Simulation summary

Ta2TiC3 (Immm)
functional: PET-OMAD-S (machine-learned potential)
lowest Γ-point phonon frequency excluding acoustic modes (imaginary reported as negative): 133.2 cm^-1
average linear CTE at 300 K: 6.124 ppm/°C
thermodynamic Grüneisen parameter γth at 300 K: 1.827
heat capacity at constant pressure (300 K): 108.96 J/(mol K)
entropy at 298.15 K: 113.04 J/(mol K)

lithium nickel oxide (LiNi2O4) (Imma)
functional: harmonic phonons (r²SCAN+U, with PBEsol+U's Born charges)
vibrational entropy at 298 K (r2SCAN+U): 89.6 J/(mol K)
lowest vibrational frequency among modes that double the unit cell (r2SCAN with Hubbard U, negative for an unstable mode): 88 cm^-1
ratio of upper to lower edge of the lowest phonon band gap (r2SCAN+U, 1 if no gap): 1
r2SCAN+U maximum zone-center phonon frequency without the nonanalytic correction: 677 cm^-1
wavenumber of the largest imaginary mode at the r²SCAN+U level (written as negative, 0 if absent): 0 cm^-1
lowest optical phonon frequency at Γ from r2SCAN+U (negative if imaginary): 196 cm^-1

Ag-Cu-Al compound AgCuAl (P3m1)
functional: PBEsol
entropy at 298.15 K: 106.20 J/(mol K)

fcc Pd, at 6 GPa
functional: PET-OMAD-S (machine-learned potential)
average linear CTE at 300 K: 9.100 ppm/°C
thermodynamic Grüneisen parameter γth at 300 K: 2.188
heat capacity at constant pressure (300 K): 24.08 J/(mol K)
entropy at 298.15 K: 33.76 J/(mol K)
measured: Pd (Fm-3m) at ambient pressure: Grüneisen parameter = 2.23 (derived from expansion, compressibility and heat capacity), standard entropy = 37.57 J/(mol K) (298.15 K); Pd (fcc, Fm-3m) at ambient pressure: linear thermal expansion coefficient = 11.6 10⁻⁶/K (293 to 373 K), heat capacity = 6.21 cal/(mol K)

Na-Ag compound NaAg2 (Fd-3m)
functional: PET-OMAD-S (machine-learned potential)
lowest Γ-point phonon frequency excluding acoustic modes (imaginary reported as negative): 53.95 cm^-1
average linear CTE at 300 K: 18.84 ppm/°C
thermodynamic Grüneisen parameter γth at 300 K: 1.565
heat capacity at constant pressure (300 K): 74.67 J/(mol K)
entropy at 298.15 K: 126.57 J/(mol K)

CdBeSSe (P3m1)
functional: PBEsol
entropy at 298.15 K: 124.36 J/(mol K)

barium copper telluride (BaCu2Te2) (Pnma), temperature: 600
functional: self-consistent phonons (a learned potential corrected by r²SCAN, on DFT's structure as the potential relaxed it when warm)
S_vib (600 K, SCPH, r2SCAN-corrected MLIP): 314.5 J/(mol K)
lattice anharmonicity σ at 600 K (SCPH with an r²SCAN-corrected force field, zero-point effects omitted): 0.49

CdB2O4 (P21/c)
functional: a learned potential, harmonic, at constant volume, on a structure that the potential relaxed and DFT didn't
constant-volume heat capacity CV at 298 K (MLIP, harmonic approximation): 103.6 J/(mol K)

BaMg2As2 (I4/mmm), element: Ba
functional: a learned potential, harmonic, on a structure that the potential relaxed and DFT didn't
upper-to-lower edge frequency ratio of the lowest phonon band gap (machine-learning potential, 1 if no gap): 1.15
ZPE (MLIP): 31.8 meV per atom
harmonic lattice entropy at 298 K from ML force field phonons: 174.5 J/(mol K)
MLIP-predicted mean barium phonon frequency: 66 cm^-1
rms displacement of Ba along one axis at 298 K from a machine-learned potential: 0.124 angstrom

BeB2C2 (Pbcm)
functional: PBEsol, quasi-harmonic to first order, at constant pressure, with the electrons' part, if any
molar heat capacity Cp at 300 K using the PBEsol functional: 57.0 J/(mol K)

Pd3Cd4Ga (I4/mcm)
functional: a learned potential, quasi-harmonic to first order, at constant pressure, on a structure that the potential relaxed and DFT didn't
heat capacity at constant pressure at 300 K by a learned potential: 199.2 J/(mol K)

rock-salt CaTe
functional: PET-OMAD-S (machine-learned potential)
average linear CTE at 300 K: 13.77 ppm/°C
thermodynamic Grüneisen parameter γth at 300 K: 1.313
heat capacity at constant pressure (300 K): 49.00 J/(mol K)
entropy at 298.15 K: 80.66 J/(mol K)
measured: standard entropy = 80.8 J/(mol K) (B1, 298.15 K)